r2SCAN+rVV10 predicts that Cs3MnS4 (space group C2/c) has a volume of the unit cell (32 atoms) of 1080 Å³. optB88-vdW predicts that BiTeI (space group P3m1) has a volume of the unit cell (Z = 1) of 117.1 Å³. r2SCAN gives stannite Cu2HgSnTe4 a volume of the unit cell (Z = 2) of 484.3 Å³. MS0 predicts that AlPt2 (space group I4/mmm) has a volume of the unit cell of 85.27 Å³ and a number of atoms in the cell of 6.